DFT results

SiTe [P-3m1] was studied in optB86b-vdW, where its conventional cell volume equals 111.4 Å³ and its number of formula units Z equals 2. Cu2O3 [Fdd2] was studied in r²SCAN, where its conventional cell volume equals 392.0 Å³ and its number of formula units Z equals 8. the indium niobium fluoride InNbF5 [Imma] was studied in r2SCAN+rVV10, where its conventional cell volume (28 atoms) equals 501.2 Å³ and its volume per atom equals 17.90 Å³. the sodium niobium sulfide NaNbS2 [P63/mmc] was studied in r²SCAN, where its conventional cell volume equals 143.2 Å³ and its number of atoms in the cell equals 8. Within GGA-PBE, the potassium titanium sulfide KTiS2 [R-3m] is found to have a conventional cell volume (hexagonal axes, 12 atoms) of 253.7 Å³ and a volume per atom of 21.14 Å³. the manganese cobalt sulfide MnCoS [F-43m] was studied in GGA-PBEsol, where its conventional cell volume (Z = 4) equals 153.0 Å³. the Hf-Ti-V-Mo compound Hf2TiVMo8 [P-4m2] was studied in r²SCAN, where its conventional cell volume equals 206.6 Å³ and its number of atoms in the cell equals 12. Within r2SCAN-L, the tungsten manganese germanide WMn2Ge [P4/mmm] is found to have a conventional cell volume of 50.88 Å³ and a number of formula units Z of 1. Within SevenNet-l3i5 (machine-learned potential), H2ZrMoO6 [R-3] is found to have a conventional cell volume (hexagonal axes, 30 atoms) of 283.5 Å³ and a volume per atom of 9.449 Å³. Within r²SCAN, NiB8 [P-1] is found to have a conventional cell volume of 537.1 Å³ and a number of atoms in the cell of 72. Within HSE06+D3, the lutetium indium chloride LuInCl6 [C2] is found to have a conventional cell volume (Z = 2) of 464.0 Å³. Zn2SnTeSe3 [Cm] was studied in HSE06, where its conventional cell volume equals 386.2 Å³ and its number of formula units Z equals 2.